DFT results

Compound	Space group	Theory	Interlayer spacing in the crystal [angstrom]	Shortest interlayer contact [angstrom]
CuBi	#51	r2SCAN+rVV10	8.02	3.96
Pd₂TiTe₃	#11	r2SCAN+rVV10	6.67	3.69